{"compound": "orthorhombic Ag2GeS3", "space_group": "Cmc2_1", "method": "r²SCAN", "large-polaron mass m_pol (electrons) [m0]": 0.193, "Fröhlich polaron mass for holes [m0]": 1.334, "electron Fröhlich coupling constant α": 0.41, "binding energy of the large electron polaron [meV]": 11.8, "Fröhlich hole–LO-phonon coupling constant α": 1.04, "binding energy of the large hole polaron [meV]": 30.6}
{"compound": "tetragonal HgB2Se4", "space_group": "I-4", "method": "r²SCAN, with polar phonons by Feynman's polaron", "large-polaron mass m_pol (electrons) [m0]": 0.185, "Fröhlich polaron mass for holes [m0]": 0.831}